Ac2Na3NdSe6 [#12] | r²SCAN+rVV10 shifted to the HSE06 gap | long-wavelength refractive index: 2.31 | electronic part of the relative permittivity (εel): 5.35 | index of refraction at 589 nm: 2.46 | double refraction at long wavelengths: 0.111 | double refraction for 589 nm light: 0.138 | Abbe number Vd: 11
Zr3CdC [Pm-3m], on the lattice of Zr3InC | LDA | calculated VBM–CBM gap: 0.0 eV
ZnTe/CdS0.1875Se0.8125 on ZnTe(001) | HSE06+SOC | conduction band lineup (second layer measured from the first layer): -1.357 eV | valence band lineup (first layer measured from the second layer): 0.843 eV | calculated bandgap of the first layer: 1.989 eV | calculated bandgap of the second layer: 1.474 eV
triclinic nickel metavanadate | Boltzmann equation in the hybrid HSE06 | wave-like tunneling fraction of κL at 300 K from the Boltzmann transport equation with HSE06: 12.77 % | mean relative phonon linewidth at 300 K (HSE06): 2.0 %
BaO4RuSr [#107] | r²SCAN | EFG tensor eigenvalue Vzz for Ba: -2.24 ×10²¹ V/m² | η of the EFG at Ba: 0.00 | absolute value of eQV_zz/h at the barium nucleus: 12.8 MHz | highest pure quadrupole resonance frequency of barium: 6.38 MHz | EFG tensor eigenvalue Vzz for Sr: -1.69 ×10²¹ V/m² | η of the EFG at Sr: 0.00
BaBi6O20P4 [#2] | r²SCAN | elastic tensor component C11: 134 GPa | elastic tensor component C12: 23.9 GPa | elastic tensor component C13: 47.0 GPa | elastic tensor component C22: 113 GPa | elastic tensor component C23: 44.2 GPa | elastic tensor component C33: 99.9 GPa
Ag2AsNi2O6 (13-1) [#12], O termination above 2 O | r²SCAN | Δz of surface O (positive away from the slab center): -0.12 angstrom
CaPuGe2O7 [C2] | r²SCAN | hole effective mass along the b axis: 6.5 m_0 | mh* (6° from a): 6.9 m_0 | hole eff. mass (6° from ab-plane normal): 23 m_0
F6PdZr (10-10) [#225] | r²SCAN | surface energy γ: 0.6 J/m2
ordered RhTeI0.5Br0.5 [#8], temperature: 300 K | r²SCAN+rVV10 | lattice thermal conductivity along the a axis: 2.6 W/m·K | b-direction phonon thermal conductivity kph: 11 W/m·K | phonon thermal conductivity parallel to c: 7.8 W/m·K
Hg7Rb2 [#164] | r²SCAN | density of states at the Fermi level with spin-orbit coupling: 0.34 per eV per atom
RhZn2 [Cmcm] | r²SCAN | V/N: 13 Å³/atom
Cs4Ca3Cl10 [I4/mmm] | r²SCAN+rVV10 | mean Bader charge on cesium atoms: 0.88 e | mean Bader charge on calcium atoms: 1.58 e | mean Bader charge on chlorine atoms: -0.83 e
CoNi2O24P6Ti3 [#1] | r²SCAN+U | energy above the ground-state hull: 28 meV/atom | calculated density: 3.43 g/cm^3
MgTiZn2 [#123] | r²SCAN | total magnetic moment per atom: 0.0 μB per atom
Fe4NbPd [#216] | r²SCAN+SOC | mL(Nb) with spins along the a direction: -0.032 μB | mL(Fe) with spins along the a direction: 0.046 μB | mL(Pd) with spins along the a direction: 0.037 μB